First-principles data

| Crystal | Space group | Functional | Result | measured |
|---|---|---|---|---|
| Sr₂Ag₅Zn₄ | No. 69 | DFT (r2SCAN) | shear modulus of elasticity 21.7 GPa; tensile modulus 58.2 GPa; lateral contraction ratio ν 0.34; D_calc 6.91 g/cm³; modulus of hydrostatic compression 58.9 GPa; universal anisotropy 0.40 | - |
| Ba₂Fe₂Ge₂N | No. 12 | DFT (r2SCAN) | shear modulus of elasticity 30.4 GPa; tensile modulus 75.4 GPa; lateral contraction ratio ν 0.24; D_calc 5.78 g/cm³; modulus of hydrostatic compression 47.3 GPa; universal anisotropy 0.85 | - |
| WTeCl₉ | No. 2 | r²SCAN+U+rVV10 | shear modulus of elasticity 7.1 GPa; tensile modulus 18.0 GPa; lateral contraction ratio ν 0.28; D_calc 3.55 g/cm³; modulus of hydrostatic compression 13.6 GPa; universal anisotropy 0.74 | - |
| Sr₂CaAg₂Al₇ | No. 166 | DFT (r2SCAN) | shear modulus of elasticity 40.2 GPa; tensile modulus 99.5 GPa; lateral contraction ratio ν 0.24; D_calc 4.01 g/cm³; modulus of hydrostatic compression 62.7 GPa; universal anisotropy 0.04 | - |
| paracostibite CoSbS | - | DFT (r2SCAN) | shear modulus of elasticity 90.8 GPa; tensile modulus 218 GPa; lateral contraction ratio ν 0.20; D_calc 7.01 g/cm³; modulus of hydrostatic compression 122 GPa; universal anisotropy 0.16 | density = 7.1 g/cm³ (paracostibite, X-ray density from cell) |
| VTeSe | No. 12 | r²SCAN+rVV10 | shear modulus of elasticity 14.7 GPa; tensile modulus 38.6 GPa; lateral contraction ratio ν 0.31; D_calc 6.01 g/cm³; modulus of hydrostatic compression 28.8 GPa; universal anisotropy 4.5 | - |
| LaMg₃Ir₂ | No. 12 | DFT (r2SCAN) | shear modulus of elasticity 27.4 GPa; tensile modulus 73.6 GPa; lateral contraction ratio ν 0.34; D_calc 7.95 g/cm³; modulus of hydrostatic compression 76.4 GPa; universal anisotropy 0.73 | - |
| Co8Ir | I4/mmm | DFT (r2SCAN) | shear modulus of elasticity 104 GPa; tensile modulus 268 GPa; lateral contraction ratio ν 0.29; D_calc 10.8 g/cm³; modulus of hydrostatic compression 213 GPa; universal anisotropy 1.4 | - |
| Na₈SnSi₆O₁₈ | No. 166 | DFT (r2SCAN) | shear modulus of elasticity 58.5 GPa; tensile modulus 150 GPa; lateral contraction ratio ν 0.28; D_calc 3.18 g/cm³; modulus of hydrostatic compression 113 GPa; universal anisotropy 0.10 | - |
| Zr₃AuS | No. 63 | r²SCAN+rVV10 | shear modulus of elasticity 46 GPa; tensile modulus 123 GPa | - |
| SmAsS | Pnma | DFT (r2SCAN) | shear modulus of elasticity 57.3 GPa; tensile modulus 141 GPa; lateral contraction ratio ν 0.23; D_calc 6.50 g/cm³; modulus of hydrostatic compression 85.9 GPa; universal anisotropy 0.40 | - |
| LaSc₂Ag | No. 123 | DFT (r2SCAN) | shear modulus of elasticity 30.0 GPa; tensile modulus 75.0 GPa; lateral contraction ratio ν 0.25; D_calc 5.53 g/cm³; modulus of hydrostatic compression 50.1 GPa; universal anisotropy 0.65 | - |
| Cr₂Ti₅O₁₃ | No. 2 | r²SCAN+U | shear modulus of elasticity 112 GPa; tensile modulus 284 GPa; lateral contraction ratio ν 0.27; D_calc 4.43 g/cm³; modulus of hydrostatic compression 202 GPa; universal anisotropy 0.62 | - |
| TiWP | P-62m | DFT (r2SCAN) | shear modulus of elasticity 123 GPa; tensile modulus 314 GPa; lateral contraction ratio ν 0.28; D_calc 10.2 g/cm³; modulus of hydrostatic compression 234 GPa; universal anisotropy 0.08 | - |
| LuB₂C₂ | No. 127 | DFT (r2SCAN) | shear modulus of elasticity 129 GPa; tensile modulus 316 GPa; lateral contraction ratio ν 0.23; D_calc 7.57 g/cm³; modulus of hydrostatic compression 168 GPa; universal anisotropy 1.2 | - |
| Y2Te4O11 | C2/c | DFT (r2SCAN) | shear modulus of elasticity 41 GPa; tensile modulus 101 GPa | - |
| C₅H₁₆Cl₂MgO₉P₂ | No. 2 | r²SCAN+rVV10 | shear modulus of elasticity 7.9 GPa; tensile modulus 20.2 GPa; lateral contraction ratio ν 0.28; D_calc 1.82 g/cm³; modulus of hydrostatic compression 13.3 GPa; universal anisotropy 2.9 | - |
| CaPd₃Si₂ | No. 12 | DFT (r2SCAN) | shear modulus of elasticity 52 GPa; tensile modulus 137 GPa | - |
| Y₂MnIr₃ | No. 166 | DFT (r2SCAN) | shear modulus of elasticity 73.8 GPa; tensile modulus 193 GPa; lateral contraction ratio ν 0.31; D_calc 12.6 g/cm³; modulus of hydrostatic compression 170 GPa; universal anisotropy 0.44 | - |
| Zr6PdZn5 | Immm | DFT (r2SCAN) | shear modulus of elasticity 37.0 GPa; tensile modulus 100 GPa; lateral contraction ratio ν 0.36; D_calc 7.35 g/cm³; modulus of hydrostatic compression 117 GPa; universal anisotropy 1.6 | - |
| ZrCr₂ | No. 63 | DFT (r2SCAN) | shear modulus of elasticity 47.1 GPa; tensile modulus 118 GPa; lateral contraction ratio ν 0.26; D_calc 6.50 g/cm³; modulus of hydrostatic compression 81.0 GPa; universal anisotropy 0.25 | ZrCr2 (phase not stated): density = 6.8 g/cm³; ZrCr2 (C15, Fd-3m): bulk modulus = 162 GPa |
| Hf7N8 | P-1 | DFT (r2SCAN) | shear modulus of elasticity 170 GPa; tensile modulus 415 GPa; lateral contraction ratio ν 0.22; D_calc 12.4 g/cm³; modulus of hydrostatic compression 250 GPa; universal anisotropy 0.12 | - |
| La₂ScAu₄Al₃ | No. 115 | DFT (r2SCAN) | shear modulus of elasticity 28.7 GPa; tensile modulus 78.0 GPa; lateral contraction ratio ν 0.36; D_calc 9.11 g/cm³; modulus of hydrostatic compression 93.7 GPa; universal anisotropy 0.34 | - |
| MnFe₇ | No. 229 | DFT (r2SCAN) | shear modulus of elasticity 81 GPa | - |